| Formula | Space group | System | Theory | Remark | Result | measured |
|---|---|---|---|---|---|---|
| Mg3RhGa2 | Immm | - | PBEsol+DMFT | - | linear specific heat coefficient γ 6.330 mJ/(mol K²) | - |
| AmOI | P4/nmm | - | r²SCAN+rVV10 | - | heat capacity at constant volume (50 K) 30.9 J/(mol K); heat capacity at constant volume (100 K) 47.7 J/(mol K); heat capacity at constant volume (200 K) 62.7 J/(mol K); heat capacity at constant volume (298 K) 68.4 J/(mol K); heat capacity at constant volume (600 K) 73.2 J/(mol K); heat capacity at constant volume (1000 K) 74.1 J/(mol K) | - |
| VMn₂Co₃ | Cmmm, no. 65 | - | r2SCAN | - | formation energy relative to the convex hull 0.0 meV/atom; cohesive energy (E_coh) 4.44 eV per atom; DOS at the Fermi level 0.38 per eV per atom; band-structure Sommerfeld coefficient γ_band 5.40 mJ/(mol K²); crystal density 7.86 g cm⁻³ | - |
| La4N2Te3 | C2/m | - | r²SCAN+rVV10 | - | lattice vibrational entropy at 50 K 54.9 J/(mol K); lattice vibrational entropy at 100 K 140.4 J/(mol K); lattice vibrational entropy at 200 K 260.1 J/(mol K); lattice vibrational entropy at 298 K 340.2 J/(mol K); lattice vibrational entropy at 600 K 489.6 J/(mol K); lattice vibrational entropy at 1000 K 603.0 J/(mol K) | - |
| Ba₂Pd₃CuSb₄ | P-4m2, no. 115 | - | r2SCAN | - | formation energy relative to the convex hull 6 meV/atom; cohesive energy (E_coh) 3.83 eV per atom; DOS at the Fermi level 0.49 per eV per atom; band-structure Sommerfeld coefficient γ_band 11.4 mJ/(mol K²); crystal density 7.79 g cm⁻³; ΔE_f with SOC -0.786 eV per atom | - |
| Zr5Si | Cmmm | - | r2SCAN | - | formation energy relative to the convex hull 198 meV/atom; cohesive energy (E_coh) 5.74 eV per atom; DOS at the Fermi level 1.37 per eV per atom; band-structure Sommerfeld coefficient γ_band 19.38 mJ/(mol K²); crystal density 6.35 g cm⁻³ | - |
| Au₂Pb (Au → Zn substitution at 6 of 16 Au sites) | - | - | r2SCAN | it fails the test of stability | ΔV/V on formation from the elements -2.80 %; heat of formation (ΔH_form) -0.0885 eV/atom; decomposition energy (compound minus competing phases) 0.062 eV/atom | - |
| KZn₄Sb₃O₁₂ | R3, no. 146 | - | r2SCAN | - | heat capacity at constant volume (50 K) 62 J/(mol K); heat capacity at constant volume (100 K) 162 J/(mol K); heat capacity at constant volume (200 K) 302 J/(mol K); heat capacity at constant volume (298 K) 380 J/(mol K); heat capacity at constant volume (600 K) 462 J/(mol K); heat capacity at constant volume (1000 K) 484 J/(mol K) | - |
| Y3P2Se | Immm | - | r2SCAN | - | formation energy relative to the convex hull 0.0 meV/atom; cohesive energy (E_coh) 5.62 eV per atom; DOS at the Fermi level 0.25 per eV per atom; band-structure Sommerfeld coefficient γ_band 3.54 mJ/(mol K²); crystal density 4.86 g cm⁻³ | - |
| Th₂Ni₁₇ | P6₃/mmc, no. 194 | - | r2SCAN | - | formation energy relative to the convex hull 20 meV/atom; cohesive energy (E_coh) 5.00 eV per atom; DOS at the Fermi level 1.11 per eV per atom; band-structure Sommerfeld coefficient γ_band 49.6 mJ/(mol K²); crystal density 10.2 g cm⁻³; ΔE_f with SOC -0.217 eV per atom | - |
| Cr₄Fe₃Ni | P-4m2, no. 115 | - | PBEsol+DMFT | - | linear specific heat coefficient γ 33.168 mJ/(mol K²) | - |
| AgNiInF₆ | P-31c, no. 163 | - | r²SCAN+U | - | heat capacity at constant volume (50 K) 52.2 J/(mol K); heat capacity at constant volume (100 K) 104.4 J/(mol K); heat capacity at constant volume (200 K) 168.3 J/(mol K); heat capacity at constant volume (298 K) 194.4 J/(mol K); heat capacity at constant volume (600 K) 216.0 J/(mol K); heat capacity at constant volume (1000 K) 221.4 J/(mol K) | - |
| HgBeTe2 | I-42d | - | r²SCAN, harmonic | - | upper-to-lower edge frequency ratio of the lowest phonon band gap (r2SCAN, 1 if no gap) 2.54; r2SCAN ZPE 32.2 meV/atom; lattice vibrational entropy (r2SCAN, T = 298 K) 159.2 J/(mol K) | - |
| Sr3Au3Zn8 | C2/m | - | r2SCAN | - | formation energy relative to the convex hull 49 meV/atom; cohesive energy (E_coh) 2.37 eV per atom; DOS at the Fermi level 0.41 per eV per atom; band-structure Sommerfeld coefficient γ_band 13.6 mJ/(mol K²); crystal density 8.10 g cm⁻³; ΔE_f with SOC -0.417 eV per atom | - |
| KNaNdNbO₅ | P4/nmm, no. 129 | - | r2SCAN | - | lattice vibrational entropy at 50 K 18.9 J/(mol K); lattice vibrational entropy at 100 K 62.1 J/(mol K); lattice vibrational entropy at 200 K 145.8 J/(mol K); lattice vibrational entropy at 298 K 212.4 J/(mol K); lattice vibrational entropy at 600 K 351.9 J/(mol K); lattice vibrational entropy at 1000 K 461.7 J/(mol K) | - |
| LaZrAl₄ | F-43m, no. 216 | - | r2SCAN | - | formation energy relative to the convex hull 119 meV/atom; cohesive energy (E_coh) 4.45 eV per atom; DOS at the Fermi level 0.32 per eV per atom; band-structure Sommerfeld coefficient γ_band 4.50 mJ/(mol K²); crystal density 4.66 g cm⁻³ | - |
| BiAm3O3 | C2/m | - | r2SCAN | - | formation energy relative to the convex hull 0.0 meV/atom; cohesive energy (E_coh) 5.11 eV per atom; DOS at the Fermi level 0.62 per eV per atom; band-structure Sommerfeld coefficient γ_band 10.29 mJ/(mol K²); crystal density 11.31 g cm⁻³; ΔE_f with SOC -2.645 eV per atom | - |
| La₆ZnAl₅ | Cmmm, no. 65 | - | r2SCAN | - | formation energy relative to the convex hull 72 meV/atom; cohesive energy (E_coh) 3.96 eV per atom; DOS at the Fermi level 0.57 per eV per atom; band-structure Sommerfeld coefficient γ_band 16.1 mJ/(mol K²); crystal density 5.18 g cm⁻³ | - |
| 2H-NbS₂ | P6₃/mmc, no. 194 | uniaxial strain ∥ [11-20]: -1% | PBEsol+DMFT | - | linear specific heat coefficient γ 7.533 mJ/(mol K²) | unstrained NbS2 (2H, P63/mmc): Sommerfeld coefficient 18 mJ/(mol K²) (approximate value) |
| Ca2MgCd3Sb4 | Cm | - | PET-OMAD-S (machine-learned potential) | - | mean linear thermal expansivity at room temperature 17.20 ppm/°C; mode-averaged Grüneisen parameter at room temperature 1.517; C_p at room temperature 247.5 J/(mol K); entropy S at T = 298.15 K 433.8 J/(mol K) | - |
| V12PbAs3 | Fm-3 | on the lattice of V12GeAs3 | PBEsol+DMFT | - | linear specific heat coefficient γ 30.85 mJ/(mol K²) | - |
| CmO₂ | Fm-3m, no. 225 | - | r²SCAN, quasi-harmonic to first order, at constant pressure, with the electrons' part, if any | - | C_P (r²SCAN, T = 300 K) 2.69 k_B per atom | - |
| Ba₆AsP₃ | R3, no. 146 | - | r²SCAN+rVV10 | - | lattice vibrational entropy at 50 K 94 J/(mol K); lattice vibrational entropy at 100 K 207 J/(mol K); lattice vibrational entropy at 200 K 358 J/(mol K); lattice vibrational entropy at 298 K 453 J/(mol K); lattice vibrational entropy at 600 K 625 J/(mol K); lattice vibrational entropy at 1000 K 752 J/(mol K) | - |
| Ca₂NbO₄ | I4/mmm, no. 139 | - | PBEsol+DMFT | - | linear specific heat coefficient γ 11.018 mJ/(mol K²) | - |